Simulation summary

formula  symmetry  theory  unit-cell volume (Z = 2) [Å³]
Rh$_2$Co$_5$RuNi$_4$  Cm  DFT-r2SCAN  278.3